According to HSE12, PtSn₄ intermetallic (Ccce, no. 68) has a conventional cell volume (Z = 4) of 468.2 Å³.

At the PET-MAD-S 1.6+D3(BJ) (machine-learned potential) level, InGaSb2 (P3m1) shows a cell volume V (4 atoms) of 125.8 Å³.

According to r2SCAN meta-GGA, Y2MoCrC3 (Cm) has a volume of the unit cell (Z = 2) of 199.6 Å³.

According to r²SCAN+U, LaFeO4 (I41/amd) has a cell volume (Z = 4) of 360.7 Å³.